We ran r2SCAN with HSE06 band edges on P on the Zn site (P_Zn) in chalcopyrite ZnSiP2 (I-42d) (growth conditions most conducive to defect formation) and found that its E_f(q = +3, EF = E_VBM) is 0.23 eV, its E_f(q = +2, EF = E_VBM) is 0.39 eV, its E_f(q = +1, EF = E_VBM) is 0.99 eV, its E_f(q = 0, EF = E_VBM) is 2.30 eV and its E_f(q = -1, EF = E_VBM) is 3.89 eV. We ran r2SCAN with HSE06 band edges on Cr on Cu's site in BiCu3S3 (P212121) (site 4a at 0.06 0.17 0.6, in the growth that favours it most) and found that its E_f(q = +2, EF = E_VBM) is 0.49 eV, its E_f(q = +1, EF = E_VBM) is 0.81 eV, its E_f(q = 0, EF = E_VBM) is 1.80 eV and its E_f(q = -1, EF = E_VBM) is 3.25 eV. When the Bi self-interstitial (Bi_i) in AgBi3O2(PO4)2 (P1) (μi fixed by the host's decomposition phases) is calculated with r2SCAN with HSE06 band edges (remark: further charges may be stable), the E_f(q = +1, EF = E_VBM) is 2.78 eV. When Zr replacing Sc (Zr_Sc) in double perovskite Ca2ScSbO6 (growth conditions most conducive to defect formation) is calculated with r2SCAN with HSE06 band edges, the E_f(q = +1, EF = E_VBM) is -3.33 eV and the E_f(q = -1, EF = E_VBM) is 6.43 eV.